## Mo5W2Ta (I4/mmm)
r2SCAN results
electronic density of states near the Fermi level (within about 0.2 eV): 0.452 states/eV per atom

## La3Sb2Se (Fddd), 121Sb Mössbauer spectrum
r2SCAN+rVV10 results
average Mössbauer isomer shift (IS) referenced to InSb: 1.13 mm/s

## tetradymite-type Sb2Te2Se (R-3m), Se-on-Sb antisite
HSE06 results
acceptor ionization energy (0/-1): 0.00 eV
(0/-1) acceptor level below the conduction band: 0.35 eV

## FeCo5 (Cmmm)
r2SCAN results
minimum site-exchange energy of two unlike atoms: 0.08 eV

## YTb4N3 (R-3m)
r2SCAN results
energy relative to competing phases: 32 meV atom⁻¹
density of states at the Fermi level: 0.22 per eV per atom

## amorphous Zn0.8Ga0.2O1.1
r2SCAN+rVV10 results
remark: a learned potential made the glass
glass-limit thermal conductivity at 300 K from Cahill's formula: 0.93 W/mK
high-temperature minimum thermal conductivity (Cahill model): 1.0 W/mK
longitudinal sound velocity v_l: 5.13 km s⁻¹
transverse acoustic velocity: 2.47 km s⁻¹

## MnPd14Ge (Amm2)
r2SCAN results
max. atomic-sphere spin moment m_s: 4.10 μB

## α-CuNaPO4
r2SCAN and HSE06 results
strongest infrared line wavenumber: 1032 cm⁻¹
maximum IR mode intensity: 911 km/mol
total infrared absorption intensity: 4092 km/mol
highest polar LO phonon frequency: 1146 cm⁻¹